First-principles data

Formula	Space group	Case	Theory	Result
calcium silver ruthenium oxide Ca2AgRuO6	R3	T = 300 K	r²SCAN	median phonon mean free path for heat conduction 23 nm; κ-weighted median phonon speed 2.7 km s⁻¹; median τph (heat carriers) 6.9 ps
TlSbO2	C2/c	T = 300 K	r2SCAN+rVV10	median phonon mean free path for heat conduction 13 nm; κ-weighted median phonon speed 1.7 km s⁻¹; median τph (heat carriers) 11 ps
α-PbO2-type MgF2	-	T = 300 K	r²SCAN	median phonon mean free path for heat conduction 19 nm; κ-weighted median phonon speed 3.4 km s⁻¹; median τph (heat carriers) 5.4 ps
Na3Li3Cr2F12 garnet	-	T = 300 K	r2SCAN+U	median phonon mean free path for heat conduction 12 nm; κ-weighted median phonon speed 2.8 km s⁻¹; median τph (heat carriers) 4.3 ps
ordered Mg0.75Zn0.25O	R-3m	T = 300 K	r²SCAN	median phonon mean free path for heat conduction 12 nm; κ-weighted median phonon speed 4.2 km s⁻¹; median τph (heat carriers) 2.9 ps
yttrium nickel titanium oxide Y2NiTiO6	P21/c	T = 600 K	r2SCAN+U	median phonon mean free path for heat conduction 20 nm; κ-weighted median phonon speed 3.5 km s⁻¹; median τph (heat carriers) 4.3 ps
Sm2SiO4Te	Pbcm	T = 300 K	r²SCAN	median phonon mean free path for heat conduction 15 nm; κ-weighted median phonon speed 2.0 km s⁻¹; median τph (heat carriers) 7.4 ps
CrB-type YGe	-	T = 600 K	r²SCAN	median phonon mean free path for heat conduction 15 nm; κ-weighted median phonon speed 2.5 km s⁻¹; median τph (heat carriers) 5.9 ps
SrCr2F6	C2/m	at 300 K	r2SCAN+U	median phonon mean free path for heat conduction 4.3 nm; κ-weighted median phonon speed 2.3 km s⁻¹; median τph (heat carriers) 1.9 ps
Pr3Si2S8I	C2/c	T = 600 K	r²SCAN	median phonon mean free path for heat conduction 11 nm; κ-weighted median phonon speed 2.2 km s⁻¹; median τph (heat carriers) 4.9 ps
calcium chromium fluoride CaCrF4	I4/mcm	T = 300 K	r2SCAN+U	median phonon mean free path for heat conduction 27 nm; κ-weighted median phonon speed 3.1 km s⁻¹; median τph (heat carriers) 6.6 ps
MgNiPdF6	P42nm	at 300 K	r2SCAN+U	median phonon mean free path for heat conduction 28 nm; κ-weighted median phonon speed 2.6 km s⁻¹; median τph (heat carriers) 9.7 ps
zinc indium gallium telluride ZnInGaTe4	I-4	T = 300 K	r2SCAN+rVV10	median phonon mean free path for heat conduction 85 nm; κ-weighted median phonon speed 1.6 km s⁻¹; median τph (heat carriers) 49 ps
cesium technetium fluoride Cs2TcF6	P-3m1	T = 300 K	r²SCAN	median phonon mean free path for heat conduction 5.7 nm; κ-weighted median phonon speed 1.5 km s⁻¹; median τph (heat carriers) 3.6 ps
Ca3ZnON2	P4/mmm	T = 600 K	r²SCAN	median phonon mean free path for heat conduction 14 nm; κ-weighted median phonon speed 3.5 km s⁻¹; median τph (heat carriers) 3.7 ps
zircon-type HfSiO4	-	T = 300 K	r²SCAN	median phonon mean free path for heat conduction 88 nm; κ-weighted median phonon speed 3.6 km s⁻¹; median τph (heat carriers) 23 ps
silver gallium sulfide AgGaS2	Pna21	T = 300 K	r²SCAN	median phonon mean free path for heat conduction 30 nm; κ-weighted median phonon speed 1.8 km s⁻¹; median τph (heat carriers) 16 ps
Zn2P2S7	C2	T = 600 K	r²SCAN	median phonon mean free path for heat conduction 44 nm; κ-weighted median phonon speed 2.8 km s⁻¹; median τph (heat carriers) 14 ps
thallium holmium selenide TlHoSe2	R-3m	T = 600 K	r2SCAN+rVV10	median phonon mean free path for heat conduction 4.1 nm; κ-weighted median phonon speed 1.6 km s⁻¹; median τph (heat carriers) 2.9 ps
orthorhombic LaYbO3	Pnma	T = 300 K	r²SCAN	median phonon mean free path for heat conduction 46 nm; κ-weighted median phonon speed 2.7 km s⁻¹; median τph (heat carriers) 15 ps
YP5O14	C2/c	T = 600 K	r²SCAN	median phonon mean free path for heat conduction 9.7 nm; κ-weighted median phonon speed 3.1 km s⁻¹; median τph (heat carriers) 2.6 ps
TeO2	C2/c	T = 600 K	r2SCAN+rVV10	median phonon mean free path for heat conduction 10 nm; κ-weighted median phonon speed 2.3 km s⁻¹; median τph (heat carriers) 4.8 ps
Zn2SnSe4	I-42m	at 600 K	r2SCAN+rVV10	median phonon mean free path for heat conduction 35 nm; κ-weighted median phonon speed 1.9 km s⁻¹; median τph (heat carriers) 17 ps
Al8C3N4	R-3m	T = 600 K	r²SCAN	median phonon mean free path for heat conduction 23 nm; κ-weighted median phonon speed 5.2 km s⁻¹; median τph (heat carriers) 4.0 ps
double perovskite Sr2TmSbO6	-	T = 300 K	r²SCAN	median phonon mean free path for heat conduction 31 nm; κ-weighted median phonon speed 2.9 km s⁻¹; median τph (heat carriers) 10 ps
Ba4MgSi2N6	Fddd	T = 600 K	r²SCAN	median phonon mean free path for heat conduction 3.0 nm; κ-weighted median phonon speed 2.7 km s⁻¹; median τph (heat carriers) 1.2 ps
lithium silver plutonium oxide Li2Ag3PuO6	C2/m	T = 300 K	r²SCAN	median phonon mean free path for heat conduction 40 nm; κ-weighted median phonon speed 3.3 km s⁻¹; median τph (heat carriers) 13 ps
chalcopyrite CdSiAs2	-	T = 300 K	r²SCAN	median phonon mean free path for heat conduction 250 nm; κ-weighted median phonon speed 2.3 km s⁻¹; median τph (heat carriers) 89 ps
barium palladium sulfide BaPdS2	Cmcm	T = 300 K	r2SCAN+rVV10	median phonon mean free path for heat conduction 8.7 nm; κ-weighted median phonon speed 2.0 km s⁻¹; median τph (heat carriers) 5.1 ps
Ag2CuTaTe4	P-42m	at 600 K	r2SCAN+rVV10	median phonon mean free path for heat conduction 53 nm; κ-weighted median phonon speed 1.3 km s⁻¹; median τph (heat carriers) 39 ps
La4MnOS6	P63mc	T = 300 K	r²SCAN	median phonon mean free path for heat conduction 2.0 nm; κ-weighted median phonon speed 1.5 km s⁻¹; median τph (heat carriers) 1.4 ps
Ca(N3)2	Fddd	T = 300 K	r²SCAN	median phonon mean free path for heat conduction 6.0 nm; κ-weighted median phonon speed 2.9 km s⁻¹